Simulation summary

At the r2SCAN level, Ba2RhIr2B2 (space group C2/m) shows a total magnetic moment per atom of 0.0 Bohr magnetons per atom.
At the r2SCAN level, Mg<sub>5</sub>Ca<sub>7</sub>Te<sub>4</sub>O<sub>24</sub> (space group P2) shows a total magnetic moment per atom of 0.0 Bohr magnetons per atom.
According to PBEsol, Pb<sub>2</sub>In<sub>2</sub>Ba (space group I4/mmm) has a total magnetic moment per atom of 0.0 Bohr magnetons per atom.
At the vdW-DF-cx level, GaS (gallium(II) sulfide) (space group R-3m) shows a total magnetic moment per atom of 0.0 Bohr magnetons per atom.
According to PBEsol, PtLi<sub>2</sub>H<sub>4</sub> (space group P4/mmm) has a total magnetic moment per atom of 0.0 Bohr magnetons per atom.
At the PBE level, Au<sub>3</sub>Er (space group Pm-3m) (remark: 4f moments left out) shows a total magnetic moment per atom of 0.0 Bohr magnetons per atom.
According to r2SCAN, MgCuGa (space group P-62m) has a total magnetic moment per atom of 0.0 Bohr magnetons per atom.
At the r²SCANh level, AgSrO<sub>2</sub> (space group P4/mmm) shows a total magnetic moment per atom of 0.0 Bohr magnetons per atom.